Computed values

## Sn2CdSeTe2 (space group P21/m)
PBE results
unit cell volume: 355.4 Å³
number of atoms in the cell: 12